DFT (r2SCAN) predicts that BaRh3As2 in #191 has a net magnetic moment of 0.00 μB/atom.